crystal, case, functional, thickness d from the bottommost to the topmost atom [Å], average outward displacement of the defect's nearest neighbors [Å], largest displacement magnitude among host-lattice atoms [Å]
WMo2O8, "neutral O vacancy (2-fold site) in a sheet, 33-atom cell", r²SCAN, 6.799, -0.583, 1.117
Li2TeI6, "neutral Li vacancy (VLi) in a sheet, 63-atom cell", GGA-PBEsol, 3.413, 0.025, 0.048